Simulation summary

Within DFT (r2SCAN), Ga1 Ta1 Ti1 Zn1 [I-4m2, #119] is found to have a cell volume V of 124.4 Å³ and a number of atoms in the cell of 8.
Co1 F4 Rb1 [P4/mmm, #123] was studied in r²SCAN+U, where its cell volume V (6 atoms) equals 94.02 Å³.